First-principles data

| compound | space group | functional | result |
|---|---|---|---|
| body-centered cubic Au | - | MACE-MPA-0 (machine-learned potential) | unit cell volume (2 atoms) 36.42 Å³ |
| B2AsP | P-42c, tetragonal | HSE06 | unit cell volume (Z = 4) 200.5 Å³ |
| Li4Cu3 | I4/mmm, tetragonal | r2SCAN | unit cell volume (Z = 2) 195.4 Å³ |
| FrAl(NH2)4 | P4/n | r2SCAN+rVV10 | unit cell volume 295.1 Å³; number of atoms in the cell 28 |
| YMoF6 | Fm-3m, cubic | r2SCAN+U | unit cell volume (Z = 4) 605.8 Å³ |
| Ba4AsSBr2 | P2/m | r2SCAN+rVV10 | unit cell volume 285.3 Å³; number of atoms in the cell 8 |
| La5YAu4Li2 | I4mm, tetragonal | PBEsol | unit cell volume (Z = 2) 625.2 Å³ |
| Y3C4Cl2 | C2/m, monoclinic | r2SCAN+rVV10 | unit cell volume 319.9 Å³; number of atoms in the cell 18 |
| GaVGe2 | R3m, rhombohedral | LDA | unit cell volume (hexagonal axes, 12 atoms) 191.0 Å³; volume per atom 15.91 Å³ |
| Zr4Ni | I4/mmm, tetragonal | r2SCAN | unit cell volume (Z = 2) 203.7 Å³ |
| Mg2SbAsO6 | Cmcm, orthorhombic | mBEEF | unit cell volume (40 atoms) 525.4 Å³ |
| PdAuSb4 | P4/mmm | SevenNet-l3i5 (machine-learned potential) | unit cell volume (Z = 1) 152.7 Å³ |
| LuHf2TaO8 | I-4, tetragonal | PBEsol | unit cell volume 268.1 Å³; number of atoms in the cell 24 |
| CaLa3Sb4 | Pm-3m, cubic | r2SCAN | unit cell volume 278.5 Å³; number of formula units Z 1; volume per atom 34.81 Å³ |
| GaB3N2Sb2 | Pm | rev-vdW-DF2 | unit cell volume 116.0 Å³; number of atoms in the cell 8; volume per atom 14.50 Å³ |
| rock-salt ScN | Fm-3m | PBEsol | unit cell volume (Z = 4) 89.47 Å³ |
| AgCuCdSiSe4 | I-4, tetragonal | PBEsol | unit cell volume (16 atoms) 373.6 Å³ |
| LiMgN | F-43m | HSE06 | unit cell volume 121.2 Å³; number of formula units Z 4 |
| Tb2PtAl4Si2 | I4/mmm, tetragonal | r2SCAN | unit cell volume (18 atoms) 339.5 Å³ |
| BaV2F6 | P63/mmc | r2SCAN+U | unit cell volume (18 atoms) 292.1 Å³ |
| KNa2CuO2 | I4/mmm, tetragonal | PBEsol | unit cell volume 194.4 Å³; number of formula units Z 2 |
| Zn3HgSSe2Te | Pm, monoclinic | PET-OMAD-S (machine-learned potential) | unit cell volume 195.3 Å³; number of atoms in the cell 8 |
| Tl3InZr2O10 | P21/m, monoclinic | r2SCAN | unit cell volume (32 atoms) 436.5 Å³ |
| La4SbBi3 | Pm-3m, cubic | PBE | unit cell volume 290.4 Å³; number of atoms in the cell 8; volume per atom 36.30 Å³ |